1. C16H8Fe3N2O9S2 in P-1, 57Fe Mössbauer spectrum: r2SCAN+rVV10 ⟨δ⟩ relative to α-Fe -0.20 mm/s
2. FeNiAl5 in Amm2, 57Fe Mössbauer spectrum: r²SCAN ⟨δ⟩ relative to α-Fe 0.07 mm/s